Simulation summary

Calculations on R8 Ge (R-3) with DFT-PBEsol yield a volume of the conventional unit cell (hexagonal axes, 24 atoms) of 494.1 Å³.

With DFT (r2SCAN), we obtain for Sr2TiSnO6 (Fm-3m) a volume of the conventional unit cell (40 atoms) of 508.5 Å³.

With DFT (LDA), we obtain for trigonal Hf2Ti2O (hafnium titanium oxide) (P-3m1, trigonal) a volume of the conventional unit cell (Z = 1) of 77.81 Å³ and a volume per atom of 15.56 Å³.

With DFT-PBE, we obtain for orthorhombic AlGaN2 (aluminum gallium nitride) (Pmn21, orthorhombic) a volume of the conventional unit cell of 89.56 Å³, a number of atoms in the cell of 8 and a volume per atom of 11.19 Å³.

Calculations on orthorhombic Ti3Co4Be7Si (titanium cobalt beryllium silicide) (Immm, orthorhombic) with DFT (r2SCAN) yield a volume of the conventional unit cell (60 atoms) of 625.2 Å³.

With DFT-PBEsol, we obtain for trigonal Ge3Si2C (P3m1, trigonal) a volume of the conventional unit cell (6 atoms) of 107.2 Å³.

Calculations on tetragonal spinel lithium zinc niobate (P4322, tetragonal) with PBE+D3 yield a volume of the conventional unit cell (28 atoms) of 309.7 Å³.

Calculations on cubic CsO4Cl (F-43m) with DFT-PBE yield a volume of the conventional unit cell of 528.2 Å³ and a number of formula units Z of 4.

With BLYP, we obtain for tetragonal copper aluminum telluride (CuAlTe2) (I-42d, tetragonal) a volume of the conventional unit cell (Z = 4) of 477.1 Å³.

With HSE06+D3(BJ), we obtain for rhombohedral LiGaSSe (R3m, rhombohedral) a volume of the conventional unit cell (hexagonal axes, 24 atoms) of 442.8 Å³.

With r2SCAN+U, we obtain for monoclinic MnFeO2 (manganese iron oxide) (C2/m, monoclinic) a volume of the conventional unit cell of 85.12 Å³, a number of formula units Z of 2 and a volume per atom of 10.64 Å³.

With vdW-DF3-opt2, we obtain for Sc5SbTe4 (R-3m) a volume of the conventional unit cell (hexagonal axes, 30 atoms) of 752.4 Å³.

With rMS-RPBEl, we obtain for hexagonal PuGe2 (plutonium germanide) (P6/mmm, hexagonal) (remark: not the ground state) a volume of the conventional unit cell (Z = 1) of 61.41 Å³.

With PET-OMAD-S (machine-learned potential), we obtain for CaGaAl2As (P3m1) a volume of the conventional unit cell of 106.5 Å³, a number of atoms in the cell of 5 and a volume per atom of 21.31 Å³.

Calculations on Mg4HgZnO6 (C2/m) with r2SCAN+D3(BJ)-ATM yield a volume of the conventional unit cell (Z = 2) of 244.4 Å³ and a volume per atom of 10.18 Å³.

With hybrid DFT (HSE06), we obtain for rock-salt MnO (Fm-3m) a volume of the conventional unit cell of 86.80 Å³ and a number of atoms in the cell of 8.

Calculations on trigonal CaZn2Se3 (calcium zinc selenide) (P3m1, trigonal) with optB86b-vdW yield a volume of the conventional unit cell (Z = 1) of 158.8 Å³.

With hybrid DFT (HSE06), we obtain for rhombohedral Pb4HgS5 (lead mercury sulfide) (R-3m, rhombohedral) a volume of the conventional unit cell (hexagonal axes, Z = 3) of 759.2 Å³.

With r2SCAN+rVV10, we obtain for trigonal Co3Ag3Sb4 (cobalt silver antimonide) (P3, trigonal) a volume of the conventional unit cell of 1434 Å³ and a number of formula units Z of 8.

With DFT-PBEsol, we obtain for cubic potassium hydride (KH) (Fm-3m, cubic) a volume of the conventional unit cell of 173.2 Å³ and a number of atoms in the cell of 8.

With DFT (r2SCAN), we obtain for tetragonal tungstic oxide (P4/nmm, tetragonal) a volume of the conventional unit cell of 112.1 Å³ and a number of atoms in the cell of 8.

Calculations on cubic V-W compound VW (Pm-3m, cubic) with PET-OMat-S (machine-learned potential) yield a volume of the conventional unit cell of 29.32 Å³ and a number of formula units Z of 1.

Calculations on cubic Ca2RuBiO6 (calcium ruthenium bismuth oxide) (Fm-3m, cubic) with DFT (r2SCAN) yield a volume of the conventional unit cell (40 atoms) of 574.5 Å³ and a volume per atom of 14.36 Å³.

With r2SCAN+rVV10, we obtain for Ba2H2Po (I4/mmm) a volume of the conventional unit cell (10 atoms) of 273.6 Å³ and a volume per atom of 27.36 Å³.

With PET-OMat-S (machine-learned potential), we obtain for Ag2PbSiO4 (P-6m2) a volume of the conventional unit cell (Z = 1) of 129.4 Å³.

Calculations on monoclinic Lu2MgPtO6 (lutetium magnesium platinum oxide) (P21/c, monoclinic) with DFT (r2SCAN) yield a volume of the conventional unit cell (20 atoms) of 223.0 Å³.

Calculations on tetragonal barium plumbate (I4/mcm, tetragonal) with DFT-PBEsol yield a volume of the conventional unit cell of 312.7 Å³ and a number of formula units Z of 4.

Calculations on monoclinic RuPd2NiSi4 (ruthenium palladium nickel silicide) (Pm, monoclinic) with DFT (r2SCAN) yield a volume of the conventional unit cell of 109.5 Å³, a number of formula units Z of 1 and a volume per atom of 13.69 Å³.

With PET-OMat-S (machine-learned potential), we obtain for trigonal Cu-Au-Ag-In compound CuAu2AgIn (P3m1, trigonal) a volume of the conventional unit cell (Z = 1) of 96.73 Å³.

With hybrid DFT (HSE06), we obtain for rhombohedral antimony arsenide (SbAs) (R3m, rhombohedral) a volume of the conventional unit cell (hexagonal axes, Z = 3) of 155.2 Å³ and a volume per atom of 25.86 Å³.

Calculations on RbBi3O4I2 (Amm2) with DFT (r2SCAN) yield a volume of the conventional unit cell (Z = 2) of 478.6 Å³.

Calculations on YPt2B2C (I4/mmm) with DFT (r2SCAN) yield a volume of the conventional unit cell of 154.6 Å³ and a number of atoms in the cell of 12.